Simulation summary

At the DFT (r2SCAN) level, ZrNi4Al (F-43m) shows an energy above hull of 48 meV/atom, a cohesive energy of 5.12 eV/atom, a states at Fermi level of 0.79 per eV per atom, an unenhanced Sommerfeld coefficient of 11.16 mJ/(mol K²) and a density of 7.68 g/cm³.
According to DFT (r2SCAN), orthorhombic PtY$_{2}$Zn$_{3}$ (Pmm2) has an energy above hull of 36 meV/atom, a cohesive energy of 3.77 eV/atom, a states at Fermi level of 0.55 per eV per atom, an unenhanced Sommerfeld coefficient of 7.86 mJ/(mol K²), a density of 7.88 g/cm³ and a formation energy with spin-orbit coupling of -0.703 eV/atom.
According to DFT (r2SCAN), ScAl3Ge3 (R-3) has an energy above hull of 0.0 meV/atom, a cohesive energy of 4.06 eV/atom, a states at Fermi level of 0.16 per eV per atom, an unenhanced Sommerfeld coefficient of 2.59 mJ/(mol K²) and a density of 3.99 g/cm³.
According to r2SCAN+U, Ca3UTi4O12 (Pm) has an energy above hull of 16 meV/atom, a states at Fermi level of 0.15 per eV per atom, an unenhanced Sommerfeld coefficient of 7.2 mJ/(mol K²), a density of 5.38 g/cm³ and a states at Fermi level with spin-orbit coupling of 0.16 per eV per atom.
At the PBEsol+DMFT level, rhombohedral Co$_{4}$Ge$_{2}$Ni (R-3m) shows an electronic heat capacity coefficient γ of 35.560 mJ/(mol K²).
According to PET-OMAD-S (machine-learned potential), rhombohedral MoN$_{3}$V$_{2}$ (R32) has a mean linear thermal expansion coefficient at 300 K of 5.906 10⁻⁶/K, a mean Grüneisen parameter at 300 K of 1.752, a heat capacity at constant pressure at 300 K of 105.78 J/(mol K) and an entropy at 298.15 K of 75.54 J/(mol K).
At the PBEsol+DMFT level, orthorhombic Al$_{3}$Cu$_{2}$NiSc$_{2}$Zr (Amm2) (+0.75% biaxial strain in the (100) plane) shows an electronic heat capacity coefficient γ of 10.881 mJ/(mol K²).
According to PET-MAD, harmonic, on a structure that the potential relaxed and DFT didn't, orthorhombic Ge$_{5}$Pt$_{4}$ (Pmn2$_{1}$) has a ratio of the lowest phonon gap's upper edge to its lower (1 if there is no gap) by a learned potential of 1, a zero-point energy by a learned potential of 25.6 meV per atom and a vibrational entropy at 298 K by a learned potential of 346.5 J/(mol K).
According to DFT (r2SCAN), tetragonal B$_{2}$CrMo (I4$_{1}$md) has an energy above hull of 29 meV/atom, a cohesive energy of 5.82 eV/atom, a states at Fermi level of 0.48 per eV per atom, an unenhanced Sommerfeld coefficient of 4.56 mJ/(mol K²) and a density of 7.48 g/cm³.
At the DFT (r2SCAN) level, ZrMoSi (Pmmn) shows an energy above hull of 77 meV/atom, a cohesive energy of 6.01 eV/atom, a states at Fermi level of 0.49 per eV per atom, an unenhanced Sommerfeld coefficient of 3.48 mJ/(mol K²) and a density of 6.99 g/cm³.
At the r2SCAN+rVV10 level, monoclinic Rb$_{3}$S$_{6}$TiU$_{2}$ (C2/m) shows an energy above hull of 31 meV/atom, a cohesive energy of 4.85 eV/atom, a states at Fermi level of 0.27 per eV per atom, an unenhanced Sommerfeld coefficient of 7.7 mJ/(mol K²), a density of 5.16 g/cm³ and a formation energy with spin-orbit coupling of -1.682 eV/atom.
At the DFT (r2SCAN) level, tetragonal CrFeMn (I4mm) shows an energy above hull of 95 meV/atom, a cohesive energy of 3.70 eV/atom, a states at Fermi level of 0.42 per eV per atom, an unenhanced Sommerfeld coefficient of 2.97 mJ/(mol K²) and a density of 7.13 g/cm³.
According to DFT (r2SCAN), Ti3Au4 (I4/mmm) has an energy above hull of 8 meV/atom, a cohesive energy of 4.44 eV/atom, a states at Fermi level of 0.49 per eV per atom, an unenhanced Sommerfeld coefficient of 8.12 mJ/(mol K²), a density of 13.11 g/cm³ and a formation energy with spin-orbit coupling of -0.505 eV/atom.
At the DFT (r2SCAN) level, triclinic CuF$_{6}$Pt (P-1) shows an isochoric heat capacity (50 K) of 32.0 J/(mol K), an isochoric heat capacity (100 K) of 79.2 J/(mol K), an isochoric heat capacity (200 K) of 136.0 J/(mol K), an isochoric heat capacity (298 K) of 163.2 J/(mol K), an isochoric heat capacity (600 K) of 188.8 J/(mol K) and an isochoric heat capacity (1000 K) of 195.2 J/(mol K).
According to r2SCAN+rVV10, amorphous Zr54La46 oxide (remark: a learned potential made the glass) has a vibrational entropy at 300 K of 2.69 k_B per atom and a zero-point energy of 59.3 meV/atom.
At the r2SCAN+rVV10 level, orthorhombic AgCl$_{4}$I$_{2}$ (Imm2) shows an energy above hull of 80 meV/atom, a cohesive energy of 1.94 eV/atom, a states at Fermi level of 0.48 per eV per atom, an unenhanced Sommerfeld coefficient of 7.91 mJ/(mol K²), a density of 3.99 g/cm³ and a formation energy with spin-orbit coupling of -0.336 eV/atom.
At the DFT (r2SCAN) level, tetragonal Ge$_{3}$La$_{2}$PPd$_{4}$ (P-4m2) shows an energy above hull of 53 meV/atom, a cohesive energy of 4.84 eV/atom, a states at Fermi level of 0.60 per eV per atom, an unenhanced Sommerfeld coefficient of 14.2 mJ/(mol K²) and a density of 8.24 g/cm³.
At the PET-OMAD-S (machine-learned potential) level, InO$_{4}$V-III shows a mean linear thermal expansion coefficient at 300 K of 5.348 10⁻⁶/K, a mean Grüneisen parameter at 300 K of 0.537, a heat capacity at constant pressure at 300 K of 111.90 J/(mol K) and an entropy at 298.15 K of 118.68 J/(mol K).
According to PBEsol+DMFT, trigonal GeO$_{6}$Ru$_{2}$ (P-31m) has an electronic heat capacity coefficient γ of 45.009 mJ/(mol K²).
At the DFT (r2SCAN) level, rhombohedral AsCuO$_{3}$ (R-3) shows an energy above hull of 141 meV/atom, a cohesive energy of 4.01 eV/atom, a states at Fermi level of 0.09 per eV per atom, an unenhanced Sommerfeld coefficient of 1.05 mJ/(mol K²) and a density of 5.89 g/cm³.
According to DFT (r2SCAN), monoclinic MnPt$_{5}$ (C2/m) has an energy above hull of 42 meV/atom, a cohesive energy of 5.59 eV/atom, a states at Fermi level of 1.05 per eV per atom, an unenhanced Sommerfeld coefficient of 14.88 mJ/(mol K²), a density of 18.84 g/cm³ and a formation energy with spin-orbit coupling of -0.300 eV/atom.
According to DFT (r2SCAN), tetragonal CaPt$_{2}$Si$_{2}$ (I4/mmm) has an energy above hull of 82 meV/atom, a cohesive energy of 5.49 eV/atom, a states at Fermi level of 0.38 per eV per atom, an unenhanced Sommerfeld coefficient of 4.45 mJ/(mol K²), a density of 8.99 g/cm³ and a formation energy with spin-orbit coupling of -0.921 eV/atom.
At the DFT (r2SCAN) level, MgCuAgAu (P4/nmm) shows an energy above hull of 66 meV/atom, a cohesive energy of 3.21 eV/atom, a states at Fermi level of 0.27 per eV per atom, an unenhanced Sommerfeld coefficient of 2.56 mJ/(mol K²), a density of 10.26 g/cm³ and a formation energy with spin-orbit coupling of -0.247 eV/atom.
At the DFT (r2SCAN) level, orthorhombic ordered Hf$_{0.25}$Ti$_{0.75}$In (Pmma) shows an energy above hull of 22 meV/atom, a cohesive energy of 3.99 eV/atom, a states at Fermi level of 0.61 per eV per atom, an unenhanced Sommerfeld coefficient of 2.90 mJ/(mol K²), a density of 8.16 g/cm³ and a formation energy with spin-orbit coupling of -0.243 eV/atom.
At the DFT (r2SCAN) level, tetragonal CaGa$_{6}$Rh (P4/mmm) (temperature: 1150, phases: both) shows a change of enthalpy from crystal to melt at 1150 K, by ab initio dynamics of 135.2 kJ/mol, a change of volume from crystal to melt at 1150 K, by ab initio dynamics of 4.8 %, a density of the melt at 1150 K, by ab initio dynamics of 5.63 g/cm³, a mean diffusion coefficient of the melt's atoms at 1150 K, by ab initio dynamics of 2.0 10⁻⁵ cm²/s, a density of states at the Fermi level of the melt at 1150 K, by ab initio dynamics of 0.41 per eV and atom and a volume of the crystal at 1150 K, by ab initio dynamics of 19.75 Å³ per atom.
According to r2SCAN+rVV10, trigonal Cu$_{2}$RbSb$_{2}$Y (P-3m1) has an energy above hull of 8 meV/atom, a cohesive energy of 3.82 eV/atom, a states at Fermi level of 0.18 per eV per atom, an unenhanced Sommerfeld coefficient of 2.58 mJ/(mol K²), a density of 5.76 g/cm³ and a formation energy with spin-orbit coupling of -0.650 eV/atom.
According to PBEsol+DMFT, tetragonal In$_{2}$TiZn (P4/mmm) has an electronic heat capacity coefficient γ of 3.808 mJ/(mol K²).
According to DFT (r2SCAN), hexagonal Ir$_{3}$O$_{12}$Sr$_{5}$ (P-62m) has an isochoric heat capacity (50 K) of 70 J/(mol K), an isochoric heat capacity (100 K) of 174 J/(mol K), an isochoric heat capacity (200 K) of 324 J/(mol K), an isochoric heat capacity (298 K) of 400 J/(mol K), an isochoric heat capacity (600 K) of 470 J/(mol K) and an isochoric heat capacity (1000 K) of 488 J/(mol K).
According to DFT (r2SCAN), LiGa(SeO3)2 (I-42d) has an isochoric heat capacity (50 K) of 30 J/(mol K), an isochoric heat capacity (100 K) of 78 J/(mol K), an isochoric heat capacity (200 K) of 145 J/(mol K), an isochoric heat capacity (298 K) of 184 J/(mol K), an isochoric heat capacity (600 K) of 228 J/(mol K) and an isochoric heat capacity (1000 K) of 241 J/(mol K).
At the DFT (r2SCAN) level, hexagonal ordered Sc$_{1.5}$In$_{0.5}$N (P6$_{3}$/mmc) shows an energy above hull of 6 meV/atom, a cohesive energy of 5.65 eV/atom, a states at Fermi level of 0.34 per eV per atom, an unenhanced Sommerfeld coefficient of 2.43 mJ/(mol K²) and a density of 5.08 g/cm³.
According to DFT (r2SCAN), co-substituted CuAl (Pt on 4/10 Cu sites, Bi on 5/10 Al sites) (remark: it fails the test of stability) has a volume change on forming from the elements of -5.07 %, a heat of formation of -0.248 eV/atom and an energy above competing phases of 0.25 eV/atom.
At the PBEsol+DMFT level, tetragonal Sb$_{2}$ScTi$_{2}$Zr (I4mm) shows an electronic heat capacity coefficient γ of 15.342 mJ/(mol K²).